First-principles data

1. CdHgSeTe [R3m, #160]: PET-OMAD-S (machine-learned potential) bulk modulus 45 GPa